- InTaO3 (C2/m, No. 12): r2SCAN O 2p PDOS per atom integrated over occupied states 4.9, normalized first moment of the occupied O 2p projected density of states about the VBM -3.88 eV
- MgZrP (P4/nmm): r2SCAN Zr 4d PDOS per atom integrated over occupied states 3.4, E_F-referenced center of mass of the occupied Zr 4d partial DOS -1.88 eV, P 3p PDOS per atom integrated over occupied states 4.3, E_F-referenced center of mass of the occupied P 3p partial DOS -3.54 eV
- Pd2Cu2Ag2Au (C2/m, No. 12): r2SCAN Au 5d PDOS per atom integrated over occupied states 9.8, E_F-referenced center of mass of the occupied Au 5d partial DOS -4.60 eV
- Hf10AgSb5 (I422, No. 97): r2SCAN Sb 5p PDOS per atom integrated over occupied states 3.5, E_F-referenced center of mass of the occupied Sb 5p partial DOS -4.15 eV
- lanthanum titanium trioxide (LaTiO3) (R-3c, No. 167): r2SCAN+U O 2p PDOS per atom integrated over occupied states 4.9, normalized first moment of the occupied O 2p projected density of states about the VBM -4.84 eV
- RbHf2Cl9 (P2/c, No. 13): r2SCAN+rVV10 Rb 4p PDOS per atom integrated over occupied states 6.0, normalized first moment of the occupied Rb 4p projected density of states about the VBM -8.55 eV, Hf 5d PDOS per atom integrated over occupied states 2.4, Cl 3p PDOS per atom integrated over occupied states 5.4, normalized first moment of the occupied Cl 3p projected density of states about the VBM -1.44 eV
- CoIrPt6 (I4/mmm, No. 139): r2SCAN Co 3d PDOS per atom integrated over occupied states 7.5, E_F-referenced center of mass of the occupied Co 3d partial DOS -3.06 eV, Ir 5d PDOS per atom integrated over occupied states 7.9, E_F-referenced center of mass of the occupied Ir 5d partial DOS -3.40 eV, Pt 5d PDOS per atom integrated over occupied states 8.9, E_F-referenced center of mass of the occupied Pt 5d partial DOS -3.59 eV
- TlScSn2Br8 (P-1, No. 2): r2SCAN+rVV10 Tl 6s PDOS per atom integrated over occupied states 2.0, normalized first moment of the occupied Tl 6s projected density of states about the VBM -3.64 eV, Tl 6p PDOS per atom integrated over occupied states 0.8, Sc 3d PDOS per atom integrated over occupied states 1.5, Sn 5s PDOS per atom integrated over occupied states 1.9, normalized first moment of the occupied Sn 5s projected density of states about the VBM -4.92 eV
- NpPu2N3 (Immm, No. 71): r2SCAN Pu 5f PDOS per atom integrated over occupied states 5.1, E_F-referenced center of mass of the occupied Pu 5f partial DOS -1.32 eV, N 2p PDOS per atom integrated over occupied states 3.8, E_F-referenced center of mass of the occupied N 2p partial DOS -3.42 eV
- LaCrMoO6 (P-31c, No. 163): r2SCAN+U La 5d PDOS per atom integrated over occupied states 1.0, normalized first moment of the occupied La 5d projected density of states about the VBM -3.95 eV, La 4f PDOS per atom integrated over occupied states 0.2, normalized first moment of the occupied La 4f projected density of states about the VBM -2.80 eV, Cr 3d PDOS per atom integrated over occupied states 4.1, normalized first moment of the occupied Cr 3d projected density of states about the VBM -2.15 eV
- TlVO2(SO4)·3H2O (P21, No. 4): r2SCAN H 1s PDOS per atom integrated over occupied states 0.4, normalized first moment of the occupied H 1s projected density of states about the VBM -6.77 eV, S 3p PDOS per atom integrated over occupied states 1.2, normalized first moment of the occupied S 3p projected density of states about the VBM -6.27 eV, O 2p PDOS per atom integrated over occupied states 4.9, normalized first moment of the occupied O 2p projected density of states about the VBM -3.00 eV
- La3YCo2 (C2/m, No. 12): r2SCAN Co 3d PDOS per atom integrated over occupied states 8.0, E_F-referenced center of mass of the occupied Co 3d partial DOS -1.57 eV